First-principles data

r²SCAN gives MnFe6Ge6 in Immm a magnetic moment of 17.12 μB per formula unit.